First-principles data

According to MACE-MPA-0 (machine-learned potential), HfZrNbGeO8 in #16 has a cell volume (12 atoms) of 130.0 Å³.
At the PBE level, Ca2N (dicalcium nitride) in #166 shows a cell volume V (hexagonal axes) of 217.2 Å³ and a number of atoms in the cell of 9.
According to PET-OMAD-S (machine-learned potential), CsCl-type lithium auride in #221 has a conventional cell volume (Z = 1) of 28.60 Å³ and a volume per atom of 14.30 Å³.
According to r2SCAN, Al3O4 in #12 has a conventional cell volume of 327.6 Å³ and a number of formula units Z of 4.